Q: What does r2SCAN give for Ru₂RhPt [Pmma]?
A: The nearest-neighbour Ru–Ru distance is 2.63 angstrom and the shortest Rh–Pt bond length is 2.70 angstrom.

Task: estimate the r2SCAN result for LiCeOTe [P4/nmm].
Answer: shortest Ce–O bond length 2.38 angstrom and shortest Li–Te bond length 2.74 angstrom

Task: estimate the r2SCAN+rVV10 result for TiSnTe₄ [P2/m].
Answer: shortest Ti–Te bond length 2.77 angstrom and shortest Sn–Te bond length 2.95 angstrom

Task: estimate the r2SCAN result for LiHgInF₆ [P4₂nm].
Answer: shortest Li–F bond length 2.06 angstrom, shortest In–F bond length 2.08 angstrom and shortest Hg–F bond length 2.25 angstrom

Task: estimate the r2SCAN result for Ca₅Rh₂Au₂ [Cmce].
Answer: nearest-neighbour Rh–Rh distance 2.60 angstrom, shortest Ca–Rh bond length 3.00 angstrom and shortest Ca–Au bond length 3.04 angstrom

Task: estimate the r2SCAN result for Ag₂Zn(CO₃)₂ [C2/m].
Answer: shortest C–O bond length 1.26 angstrom, shortest Zn–O bond length 2.06 angstrom and shortest Ag–O bond length 2.52 angstrom

Task: estimate the r2SCAN result for LiCa₃Sb₂H [Pnma].
Answer: shortest Li–H bond length 2.13 angstrom, shortest Ca–H bond length 2.40 angstrom and shortest Li–Sb bond length 2.71 angstrom

Task: estimate the r2SCAN result for ZrNb2Ru5B2 [Cmmm].
Answer: shortest Ru–B bond length 2.20 angstrom, shortest Nb–Ru bond length 2.65 angstrom, shortest Nb–B bond length 2.69 angstrom and shortest Zr–B bond length 2.71 angstrom

Task: estimate the r2SCAN result for Na₃IrCl₆ [P2₁/c].
Answer: shortest Ir–Cl bond length 2.36 angstrom and shortest Na–Cl bond length 2.73 angstrom

Q: What does r2SCAN+rVV10 give for C₁₂H₁₂Cl₄CuN₂ [P-1]?
A: The shortest N–H bond length is 1.03 angstrom, the shortest H–C bond length is 1.08 angstrom, the nearest-neighbour C–C distance is 1.35 angstrom and the shortest Cu–Cl bond length is 2.27 angstrom.

Q: What does r2SCAN give for Hg2ZnO3 [Cmc21]?
A: The shortest Zn–O bond length is 1.95 angstrom and the shortest Hg–O bond length is 2.23 angstrom.

Q: What does r2SCAN give for Zr [Fm-3m]?
A: The nearest-neighbour Zr–Zr distance is 3.21 angstrom.

Task: estimate the r2SCAN+rVV10 result for FrPbCl3 [P4/mbm].
Answer: shortest Pb–Cl bond length 2.84 angstrom and shortest Fr–Cl bond length 3.62 angstrom

Q: What does r2SCAN give for Zr5InSn3 [P63/mcm]?
A: The shortest Zr–In bond length is 2.89 angstrom, the shortest Zr–Sn bond length is 2.96 angstrom and the nearest-neighbour Zr–Zr distance is 2.98 angstrom.

Q: What does r2SCAN give for Ir₂InGa₂ [I4/mmm]?
A: The shortest Ir–Ga bond length is 2.54 angstrom and the shortest Ir–In bond length is 2.91 angstrom.

Task: estimate the r2SCAN result for KIrCl₂F₄ [P4₂/mcm].
Answer: shortest Ir–F bond length 1.90 angstrom, shortest Ir–Cl bond length 2.28 angstrom and shortest K–F bond length 2.91 angstrom

Q: What does r2SCAN+rVV10 give for KPbInBr₆ [P-31c]?
A: The shortest In–Br bond length is 2.69 angstrom, the shortest Pb–Br bond length is 3.02 angstrom and the shortest K–Br bond length is 3.23 angstrom.

Task: estimate the r2SCAN result for CaRh2CuB [P4/mmm].
Answer: shortest Cu–B bond length 2.02 angstrom, shortest Rh–B bond length 2.09 angstrom and shortest Ca–Rh bond length 2.91 angstrom

Q: What does r2SCAN give for Fe₂SnSb₂ [C2/c]?
A: The nearest-neighbour Fe–Fe distance is 2.45 angstrom, the shortest Fe–Sb bond length is 2.59 angstrom and the shortest Fe–Sn bond length is 2.67 angstrom.

Task: estimate the r2SCAN result for CsRbMgSn [Amm2].
Answer: shortest Mg–Sn bond length 2.78 angstrom, nearest-neighbour Cs–Cs distance 3.99 angstrom and nearest-neighbour Rb–Rb distance 4.01 angstrom

Task: estimate the r2SCAN result for Ti₂NbGa [Cmcm].
Answer: shortest Ti–Nb bond length 2.72 angstrom and shortest Ti–Ga bond length 2.74 angstrom

Task: estimate the r2SCAN result for La₃CuN [Pnma].
Answer: shortest La–N bond length 2.56 angstrom and shortest La–Cu bond length 2.96 angstrom

Task: estimate the r2SCAN result for Ca4Pt [I41/amd].
Answer: shortest Ca–Pt bond length 2.84 angstrom

Task: estimate the r2SCAN result for Y₂MnO₂Se₂ [C2/m].
Answer: shortest Mn–O bond length 2.02 angstrom, shortest Y–O bond length 2.21 angstrom and shortest Mn–Se bond length 2.77 angstrom